With r2SCAN, we obtain for ZrMoN (P4/nmm, no. 129) a minimum over directions of the phonon-limited resistivity ρ at 300 K (r2SCAN, with SOC correction if any) of 18.36 micro-ohm cm.